| Compound | Space group | Theory | Result |
|---|---|---|---|
| Sr2ZrHfO6 | Fm-3m | MACE-MPA-0 (machine-learned potential) | unit cell volume 579.4 Å³; number of atoms in the cell 40 |
| BaLu2O4 | Fd-3m | r²SCAN | unit cell volume (56 atoms) 937.4 Å³; volume per atom 16.74 Å³ |
| Mo3AsTe3 | P63/m | r2SCAN+rVV10 | unit cell volume 310.4 Å³; number of formula units Z 2; volume per atom 22.17 Å³ |
| In₃GaAs₂Sb₂ | Amm2 | PBE0 | unit cell volume 480.6 Å³; number of formula units Z 2 |
| C₆H₆In₂F₂O₄ | P-1 | rVV10 | unit cell volume 218.4 Å³; number of atoms in the cell 20; volume per atom 10.92 Å³ |
| SrCaZn₄Al₄N₈ | P1 | GGA-PBEsol | unit cell volume 211.6 Å³; number of formula units Z 1 |
| In₂ZrBr₂I₄ | C2/m | HSE | unit cell volume 729.2 Å³; number of atoms in the cell 18 |
| Zn₂SSe | P-4m2 | PET-MAD-S 1.6 (machine-learned potential) | unit cell volume 84.51 Å³; number of atoms in the cell 4 |